r²SCAN run on HfTiV2N4 (space group Pmm2), -0.8% uniaxial strain along [001] finished: longest distance from Ti to its first shell of neighbours = 2.204 Å, mean transverse strain = 0.193 %